formula  space group  functional  result
Ca3Sc2Bi4  C2/m, no. 12  r²SCAN+rVV10  sunlight absorbed by an opaque piece 57 %; daylight through a 10 nm film 31 %; width of hyperbolic range 0.00 eV; mean interband ε2 from 800 to 2500 nm 8.9
lithium vanadium disulfide (LiVS2)  P-3m1, no. 164  r2SCAN meta-GGA  sunlight absorbed by an opaque piece 72 %; daylight through a 10 nm film 64 %; mean interband ε2 from 800 to 2500 nm 8.4
Sn6SeS5  C2/m, no. 12  r²SCAN+rVV10  sunlight absorbed by an opaque piece 46 %; daylight through a 10 nm film 13 %; width of hyperbolic range 0.00 eV; mean interband ε2 from 800 to 2500 nm 18
SrAu2Te2  P-3m1, no. 164  r²SCAN+rVV10  sunlight absorbed by an opaque piece 66 %; daylight through a 10 nm film 42 %; width of hyperbolic range 0.00 eV; mean interband ε2 from 800 to 2500 nm 7.7
BaIr2Ga2  Fddd, no. 70  r2SCAN meta-GGA  sunlight absorbed by an opaque piece 50 %; daylight through a 10 nm film 27 %; width of hyperbolic range 0.00 eV; mean interband ε2 from 800 to 2500 nm 30
zirconium(IV) telluride (ZrTe2)  C2/m, no. 12  r²SCAN+rVV10  sunlight absorbed by an opaque piece 53 %; daylight through a 10 nm film 35 %; width of hyperbolic range 0.00 eV; mean interband ε2 from 800 to 2500 nm 18